According to r²SCAN with HSE06 band edges, O on the S site in changchengite (BiIrS) (under the most favorable growth conditions for the defect) (remark: further charges may be stable) has a formation energy at the VBM for charge state 0 of 1.79 eV.
At the r²SCAN+rVV10 with HSE06 band edges level, a S-on-W antisite defect in hexagonal tungsten sulfide (WS$_2$) in P$\bar{6}$m2 (2h site at (1/3, 2/3, 0.32), under growth conditions most favorable to the defect) (remark: further charges may be stable) shows a formation energy at the VBM for charge state 0 of 3.48 eV, a formation energy at the VBM for charge state -1 of 4.40 eV and a formation energy at the VBM for charge state -2 of 5.71 eV.
At the r²SCAN with HSE06 band edges level, C on the O site in orthorhombic rhodium oxide (Rh$_2$O$_3$) in Pbcn (4c site at fractional coordinates (0, 0.55, 0.25), growth optimized for forming this defect) (remark: further charges may be stable) shows a formation energy at the VBM for charge state 0 of 3.17 eV, a formation energy at the VBM for charge state -1 of 4.64 eV and a formation energy at the VBM for charge state -2 of 6.30 eV.
At the r²SCAN+rVV10 with HSE06 band edges level, a missing W atom in hexagonal ordered W$_{0.5}$Mo$_{0.5}$S$_2$ in P$\bar{6}$m2 (under the most favorable growth conditions for the defect) shows a formation energy at the VBM for charge state -4 of 8.86 eV.
At the r²SCAN with HSE06 band edges level, an interstitial H atom in pyrite-type SnO$_2$ in Pa$\bar{3}$ (under the most favorable growth conditions for the defect) shows a formation energy at the VBM for charge state +1 of -2.35 eV and a formation energy at the VBM for charge state 0 of 0.21 eV.
At the r²SCAN+rVV10 with HSE06 band edges level, interstitial H in CsLiHgS2 in Cmme (in the growth that favours it most) (remark: further charges may be stable) shows a formation energy at the VBM for charge state +1 of -0.23 eV, a formation energy at the VBM for charge state 0 of 2.12 eV and a formation energy at the VBM for charge state -1 of 4.36 eV.
At the r²SCAN+rVV10 with HSE06 band edges level, a missing Ta atom in monoclinic tantalum palladium sulfide (Ta$_2$PdS$_6$) in C2/m (under the most favorable growth conditions for the defect) shows a formation energy at the VBM for charge state +3 of 3.31 eV, a formation energy at the VBM for charge state +2 of 3.30 eV, a formation energy at the VBM for charge state +1 of 2.88 eV, a formation energy at the VBM for charge state 0 of 3.01 eV, a formation energy at the VBM for charge state -1 of 3.15 eV and a formation energy at the VBM for charge state -2 of 4.12 eV.
According to r²SCAN+rVV10 with HSE06 band edges, a missing Cu atom in tetragonal silver copper niobium selenide (AgCu$_2$NbSe$_4$) in P$\bar{4}$2m (under the most favorable growth conditions for the defect) has a formation energy at the VBM for charge state 0 of 1.14 eV and a formation energy at the VBM for charge state -1 of 1.31 eV.
According to r²SCAN with HSE06 band edges, Zn on Cu's site in Cu2MoO4 in Fddd (in the growth that favours it most) (remark: further charges may be stable) has a formation energy at the VBM for charge state +1 of 0.46 eV, a formation energy at the VBM for charge state 0 of 2.15 eV and a formation energy at the VBM for charge state -1 of 3.67 eV.
At the r²SCAN with HSE06 band edges level, Mo on the Al site in yttrium aluminum garnet (Y$_3$Al$_5$O$_{12}$) (16a site (0, 0, 0), most favorable growth conditions for the defect) (remark: further charges may be stable) shows a formation energy at the VBM for charge state +3 of -6.93 eV, a formation energy at the VBM for charge state +2 of -5.12 eV and a formation energy at the VBM for charge state +1 of -2.44 eV.
At the r²SCAN with HSE06 band edges level, an Y-on-In antisite defect in orthorhombic yttrium magnesium indium sulfide (YMgInS$_4$) in Imma (under the most favorable growth conditions for the defect) shows a formation energy at the VBM for charge state +2 of 0.69 eV and a formation energy at the VBM for charge state 0 of 0.61 eV.
According to r²SCAN with HSE06 band edges, Sn on Bi's site in BiScO4 in Cmmm (in equilibrium with the phases into which the crystal would decompose) (remark: further charges may be stable) has a formation energy at the VBM for charge state +1 of 1.85 eV, a formation energy at the VBM for charge state 0 of 1.45 eV and a formation energy at the VBM for charge state -1 of 2.08 eV.